Computed values

cubic RhNiZn$_2$ (Fm$\bar{3}$m) by WC => cell volume V (16 atoms) 199.8 Å³
delta-gallium monoselenide (P6$_3$mc) by rev-vdW-DF2 => cell volume V 399.4 Å³, number of formula units Z 8